Simulation summary

formula  symmetry  functional  calculated onset above band gap [eV]  onset of direct absorption at 10 per μm [eV]  direct absorption at 589 nm [per μm]  efficiency of an ideal solar cell 0.5 μm thick by direct absorption [%]
ZnAl2Te4  I-4  r²SCAN+rVV10 shifted to the HSE06 gap  0.18  3.36  0.00  9.0
MgHgZn2S4  I-42m  r²SCAN shifted to the HSE06 gap  0.03  3.65  0.00  8.4
CaSnB2S6  R-3, no. 148  r²SCAN shifted to the HSE06 gap  0.24  2.61  1.4  17.7
Sr16Mn8O29  P1, no. 1  r²SCAN+U shifted to the HSE06 gap  0.04  3.49  0.00  7.5
NiInTeO6  P42nm  r²SCAN+U shifted to the HSE06 gap  0.08  1.82  26  26.4
Cu2O(SeO3)2  Pba2, no. 32  r²SCAN+rVV10 shifted to the HSE06 gap  0.01  2.25  7.3  29.2
Li2Pb3US6  C2/m, no. 12  r²SCAN shifted to the HSE06 gap  0.08  3.61  0.00  9.3
Ti2O2(PO4)  C2/m, no. 12  r²SCAN+U shifted to the HSE06 gap  0.22  2.18  0.00  16.8